First-principles data

Hg2 Mg1 Se4 Zn1 (Aem2, #39) by PBEsol (remark: doubtful: the gap is so narrow that the bands may be inverted) => hole mass (harmonic mean over directions) 0.081 m_e